First-principles data

We ran r2SCAN on Co in Fm-3m, No. 225 and found that its mean Bader atomic volume of cobalt is 10.8 Å3.
When Ba2MgScSe5 in Cmc21 is calculated with r²SCAN+rVV10, the worst-axis resistivity scaling figure of merit ρ0 × λ is 69.2 ×10⁻¹⁶ Ω m².
We ran r²SCAN+rVV10 on C(110) [Fd-3m] on top of CdZnTe₂(100) [P-4m2] [zincblende (110)] and found that its d_min (film–substrate) is 2.03 Å.
We ran HSE06 on GaOCl in Pmmn and found that its calculated bandgap is 5.35 eV.
When ZnCrSnS₄ (zinc chromium tin sulfide) in Imma, No. 74 is calculated with r2SCAN, the 5p-projected electron count per Sn site in the occupied bands is 1.9, the 3p-projected electron count per S site in the occupied bands is 4.8 and the occupied S 3p band centre relative to EF is -4.41 eV.
When a (01-12)-oriented surface of Sr₁₄Al₈Ge₃ (strontium aluminum germanide) in R-3, No. 148 (a half-occupied layer of Sr termination above Al, from the bulk band edges) is calculated with r2SCAN, the valence band maximum below the vacuum level is 2.96 eV.
When C₁₃H₉CoNO₅ in Imma, No. 74 is calculated with r²SCAN+rVV10, the electron effective mass is 43.00 m_e.
When RbBeCrTe₃ (rubidium beryllium chromium telluride) in Cmcm, No. 63 is calculated with r²SCAN+rVV10, the size of the spin moment per chromium atom with spin-orbit interaction included is 3.28 μB and the total spin magnetic moment with spin-orbit coupling is 3.07 μB per formula unit.
When electrons in cubic Ca2Sn in Fm-3m is calculated with r²SCAN with spin–orbit coupling (remark: The undoped crystal's own electrons and holes change the coefficient by 10 μV/K or more up to 10¹⁹ per cm³ at 900 K, and the second set's often at heavier doping and lower temperature too. Those values hang on the gap, and on giving electrons and holes the same relaxation time. r2SCAN usually makes a gap too narrow. HSE06 gives these bands a gap of 0.93 eV), the maximum S²σ/τ at room temperature is 7.8 ×10¹⁰ W/(m K² s), the maximum S²σ/τ at 600 K is 22 ×10¹⁰ W/(m K² s) and the maximum S²σ/τ at 900 K is 39 ×10¹⁰ W/(m K² s).
We ran r²SCAN with HSE06 band edges on thulium substituting for calcium in Ca₂ZnN₂ (calcium zinc nitride) in I4/mmm, No. 139 (growth conditions most conducive to defect formation) (remark: further charges may be stable) and found that its defect formation energy at mid-gap is 0.35 eV.
When TiNb₂O₇ (titanium niobium oxide) in Cm, No. 8 is calculated with r2SCAN, the electron effective mass is 1.20 m_e.
When NaLiZrSe₃ (sodium lithium zirconium selenide) in C2/m, No. 12 is calculated with LDA (remark: doubtful: it includes the strain energy of another functional's geometry), the heat of formation is -1.32 eV per atom.
When the random-alloy phase of B₀.₉₆₉In₀.₀₃₁P in F-43m, No. 216 is calculated with HSE06, the calculated band gap with SOC is 1.88 eV and the calculated band-gap bowing is 2.90 eV.
We ran r2SCAN on intermetallic ZrFeZn₁₁ in C2/m, No. 12 and found that its volume per atom is 14.4 A^3/atom.
We ran PBEsol on HSE06 bands with spin–orbit coupling on hole transport in chalcopyrite AgGaS₂ in I-42d, No. 122 (remark: The power factor isn't converged with the carriers' mesh of wavevectors) and found that its drift mobility μd at room temperature is 37 cm2/V·s, its weighted mobility μw at room temperature is 42 cm2/V·s, its carrier diffusion coefficient at room temperature is 0.96 cm²/s, its carrier momentum relaxation time τm at room temperature is 21 fs, its acoustic-phonon resistivity share ρac/ρ to the nearest 5% is 5 and its 300 K effective mass for conductivity calculations is 1.0 m_e.
We ran r²SCAN+rVV10 on C2/m Lu2Si2O7(110) on F-43m ZnS(110) and found that its work of separation is 0.60 J m-2, its d_min (film–substrate) is 2.08 Å and its interface dipole is -0.70 eV.
When LiFeTi₂O₆ (lithium iron titanium oxide) in R3, No. 146 is calculated with PBEsol (remark: not the ground state), the Debye temperature (elastic) is 636.7 K.
We ran r²SCAN+U on BaCaMn2O5 in P4/mmm and found that its one-dimensional rms displacement of Ba atoms at 298 K is 0.073 Å, its one-dimensional rms displacement of Ca atoms at 298 K is 0.071 Å, its one-dimensional rms displacement of Mn atoms at 298 K is 0.057 Å and its one-dimensional rms displacement of O atoms at 298 K is 0.079 Å.
When Cs₃HgMn₂Br₉ (cesium mercury manganese bromide) in R3m, No. 160 is calculated with r²SCAN+U+rVV10, the size of the spin moment per manganese atom with spin-orbit interaction included is 4.53 μB.
We ran r2SCAN on Ni3Sb on 6H-SiC(0001) and found that its specific interfacial energy is 1.09 J m-2.
We ran r2SCAN on Pu₂HCl₃ in C2/m, No. 12 and found that its volume magnetization μ0M is 0.96 T and its spin polarisation at the Fermi level is 100 %.
When KTiIO₆ in P312, No. 149 is calculated with r2SCAN, the effective mass of holes in the a–b plane is 6.3 m_e and the hole effective mass along the c axis is 17 m_e.
We ran PET-OMat-S (machine-learned potential) on MgGe₂S₂Se in Immm, No. 71 (remark: without LO-TO splitting) and found that its highest-frequency Γ mode without LO–TO splitting is 217 cm⁻¹.
We ran r2SCAN on a (1 1 0)-oriented surface of Sr₂SnO₄ (strontium tin oxide) in P4₂/ncm, No. 138 and found that its surface formation energy is 1.09 J m-2.